First-principles data

formula; symmetry; theory; unit cell volume (Z = 2) [Å³]
AgTlSiSe4; I-4; r²SCAN; 371.1